DFT results

Q: What does r²SCAN give for Ba2RhPaO6 [Fm-3m]?
A: The CBM effective mass is 50.00 m₀.

Q: What does r2SCAN+U+rVV10 give for CuFeBr3Cl [No. 1]?
A: The CBM effective mass is 29.00 m₀.

Task: estimate the r²SCAN result for TlEuMo2O8 [No. 60].
Answer: CBM effective mass 9.20 m₀

Q: What does r²SCAN give for Na2Ag3F8 [No. 2]?
A: The CBM effective mass is 10.00 m₀.

Q: What does r2SCAN+rVV10 give for Rb3Tl3CaBr8 [R-3m]?
A: The CBM effective mass is 0.61 m₀.

Task: estimate the HSE06 result for Na2HgBr3Cl [No. 8].
Answer: CBM effective mass 0.41 m₀

Q: What does r2SCAN+rVV10 give for Cs2KNp3S8 [No. 160]?
A: The CBM effective mass is 4.10 m₀.

Task: estimate the PBEsol result for HfZr2SnO8 [P-42m].
Answer: CBM effective mass 0.88 m₀

Q: What does r²SCAN give for KLaCdO3 [No. 11]?
A: The CBM effective mass is 0.51 m₀.

Task: estimate the PBEsol result for Li2CrBr5 [No. 8] (remark: doubtful).
Answer: CBM effective mass 0.87 m₀

Task: estimate the r2SCAN+D3(BJ) result for In2BiSbSe4Te2 [No. 8] (remark: doubtful).
Answer: CBM effective mass 0.26 m₀

Q: What does r²SCAN give for AgHgPuO5 [No. 15]?
A: The CBM effective mass is 3.70 m₀.

Task: estimate the r²SCAN result for PbHo2S4 [No. 62].
Answer: CBM effective mass 1.60 m₀

Task: estimate the r²SCAN result for GdYO3 [No. 62].
Answer: CBM effective mass 0.56 m₀

Task: estimate the r2SCAN+U result for Ca3Cr2Ti3O12 [No. 230].
Answer: CBM effective mass 5.50 m₀

Task: estimate the r2SCAN+rVV10 result for Na3TlPa2Se6 [No. 12].
Answer: CBM effective mass 6.70 m₀

Q: What does PBEsol give for MgZn6S6Se [No. 160] (-1% biaxial strain in the (0001) plane)?
A: The CBM effective mass is 0.17 m₀.

Task: estimate the r²SCAN result for NaBi2SbO6 [R3].
Answer: CBM effective mass 1.40 m₀

Q: What does r2SCAN+rVV10 give for Cs4La3PuS8 [No. 166]?
A: The CBM effective mass is 12.00 m₀.

Q: What does N12 give for Ba2Al3GaTe8 [P-42m]?
A: The CBM effective mass is 0.31 m₀.

Q: What does TASK give for Pb3SnSe3Te [No. 38] (remark: doubtful)?
A: The CBM effective mass is 0.17 m₀.

Task: estimate the r²SCAN result for Ba2Ag2TeSF2 [No. 99].
Answer: CBM effective mass 0.39 m₀

Task: estimate the PBEsol result for ordered Mo0.5W0.5N2 [No. 187] (+3% biaxial strain in the (11-20) plane) (remark: doubtful: two programs disagree under PBEsol).
Answer: CBM effective mass 0.48 m₀

Task: estimate the PBEsol result for Li2HgSe2 [I4/mmm].
Answer: CBM effective mass 0.22 m₀